Calculated properties

Calculations on Ca₂PdPt₄Ga₃ (space group P4̄m2) with r²SCAN yield an unscreened plasma energy of the conduction electrons of 3.68 eV, a lowest principal unscreened plasma frequency of 3.48 eV, an energy of the lowest plasmon mode of 12.52 eV, a −ε_1/ε_2 at 633 nm of 0.33, a fraction of incident sunlight absorbed by an opaque specimen of 39 % and a luminous transmittance of a 10 nm thick film of 29 %.

With r²SCAN, we obtain for TaNb₄C₄ (space group I4/m) an unscreened plasma energy of the conduction electrons of 4.00 eV, a lowest principal unscreened plasma frequency of 3.84 eV, an energy of the lowest plasmon mode of 22.86 eV, a fraction of incident sunlight absorbed by an opaque specimen of 42 %, a luminous transmittance of a 10 nm thick film of 21 % and a spectral width of the hyperbolic regime of 0.00 eV.

With r²SCAN, we obtain for PtAg (space group Pmmn) an unscreened plasma energy of the conduction electrons of 7.25 eV, a lowest principal unscreened plasma frequency of 5.90 eV, a −ε_1/ε_2 at 633 nm of 0.70, a fraction of incident sunlight absorbed by an opaque specimen of 30 %, a luminous transmittance of a 10 nm thick film of 32 % and a spectral width of the hyperbolic regime of 0.00 eV.

Calculations on La₂Ni₄RhSi₃ (space group P4̄m2) with r²SCAN yield an unscreened plasma energy of the conduction electrons of 3.89 eV, a lowest principal unscreened plasma frequency of 2.18 eV, an energy of the lowest plasmon mode of 14.64 eV, a −ε_1/ε_2 at 633 nm of 0.37, a fraction of incident sunlight absorbed by an opaque specimen of 42 % and a luminous transmittance of a 10 nm thick film of 34 %.

Calculations on AuGaGe (space group F4̄3m) with r²SCAN yield an unscreened plasma energy of the conduction electrons of 6.83 eV, an energy of the lowest plasmon mode of 14.35 eV, a −ε_1/ε_2 at 633 nm of 0.10, a fraction of incident sunlight absorbed by an opaque specimen of 31 %, a luminous transmittance of a 10 nm thick film of 12 % and an interband ε_2 averaged over 800–2500 nm of 31.

Calculations on ScAlSi (space group Cmcm) with r²SCAN yield an unscreened plasma energy of the conduction electrons of 4.18 eV, a lowest principal unscreened plasma frequency of 3.18 eV, an energy of the lowest plasmon mode of 16.17 eV, a fraction of incident sunlight absorbed by an opaque specimen of 44 %, a luminous transmittance of a 10 nm thick film of 19 % and a spectral width of the hyperbolic regime of 0.00 eV.

With r²SCAN, we obtain for TiV₂ (space group P6₃/mmc) an unscreened plasma energy of the conduction electrons of 2.62 eV, a lowest principal unscreened plasma frequency of 2.19 eV, an energy of the lowest plasmon mode of 10.28 eV, a −ε_1/ε_2 at 633 nm of 0.11, a fraction of incident sunlight absorbed by an opaque specimen of 37 % and a luminous transmittance of a 10 nm thick film of 14 %.

Calculations on IrZnIn (space group Pmmm) with r²SCAN yield an unscreened plasma energy of the conduction electrons of 6.85 eV, a lowest principal unscreened plasma frequency of 5.60 eV, an energy of the lowest plasmon mode of 12.95 eV, a −ε_1/ε_2 at 633 nm of 0.75, a fraction of incident sunlight absorbed by an opaque specimen of 38 % and a luminous transmittance of a 10 nm thick film of 63 %.

Calculations on La4GePS2 (space group P2/m) with r2SCAN+rVV10 yield an unscreened plasma energy of the conduction electrons of 3.28 eV, an energy of the lowest plasmon mode of 11.83 eV, a fraction of incident sunlight absorbed by an opaque specimen of 67 %, a luminous transmittance of a 10 nm thick film of 55 %, a spectral width of the hyperbolic regime of 0.00 eV and an interband ε_2 averaged over 800–2500 nm of 4.7.

Calculations on Ti₂WPd (space group P4/mmm) with r²SCAN yield an unscreened plasma energy of the conduction electrons of 4.96 eV, a lowest principal unscreened plasma frequency of 4.29 eV, an energy of the lowest plasmon mode of 13.84 eV, a −ε_1/ε_2 at 633 nm of 0.07, a fraction of incident sunlight absorbed by an opaque specimen of 36 % and a luminous transmittance of a 10 nm thick film of 12 %.

Calculations on Ti₂AlO (space group P6₃/mmc) with r²SCAN yield an unscreened plasma energy of the conduction electrons of 2.91 eV, a lowest principal unscreened plasma frequency of 2.34 eV, an energy of the lowest plasmon mode of 15.83 eV, a fraction of incident sunlight absorbed by an opaque specimen of 46 %, a luminous transmittance of a 10 nm thick film of 19 % and a spectral width of the hyperbolic regime of 0.00 eV.

With r²SCAN, we obtain for ScMg₅Pt₆ (space group Cmmm) an unscreened plasma energy of the conduction electrons of 5.96 eV, a lowest principal unscreened plasma frequency of 4.82 eV, an energy of the lowest plasmon mode of 16.31 eV, a −ε_1/ε_2 at 633 nm of 0.59, a fraction of incident sunlight absorbed by an opaque specimen of 32 % and a luminous transmittance of a 10 nm thick film of 27 %.

With r²SCAN, we obtain for YScPdCu (space group Amm2) an unscreened plasma energy of the conduction electrons of 3.86 eV, a lowest principal unscreened plasma frequency of 3.11 eV, an energy of the lowest plasmon mode of 11.81 eV, a −ε_1/ε_2 at 633 nm of 0.50, a fraction of incident sunlight absorbed by an opaque specimen of 39 % and a luminous transmittance of a 10 nm thick film of 38 %.

With r²SCAN, we obtain for Mg4Pd5Bi (space group P4/mmm) an unscreened plasma energy of the conduction electrons of 5.75 eV, a lowest principal unscreened plasma frequency of 4.74 eV, an energy of the lowest plasmon mode of 13.87 eV, a −ε_1/ε_2 at 633 nm of 0.83, a fraction of incident sunlight absorbed by an opaque specimen of 30 % and a luminous transmittance of a 10 nm thick film of 34 %.

Calculations on Ba₃In₁₁ (space group Immm) with r²SCAN yield an unscreened plasma energy of the conduction electrons of 3.91 eV, a lowest principal unscreened plasma frequency of 3.38 eV, an energy of the lowest plasmon mode of 10.57 eV, a −ε_1/ε_2 at 633 nm of 0.33, a fraction of incident sunlight absorbed by an opaque specimen of 33 % and a luminous transmittance of a 10 nm thick film of 19 %.

With r²SCAN, we obtain for RhAuSb₄ (space group P2₁/c) an unscreened plasma energy of the conduction electrons of 2.28 eV, a lowest principal unscreened plasma frequency of 2.10 eV, an energy of the lowest plasmon mode of 16.42 eV, a fraction of incident sunlight absorbed by an opaque specimen of 41 %, a luminous transmittance of a 10 nm thick film of 13 % and a spectral width of the hyperbolic regime of 0.00 eV.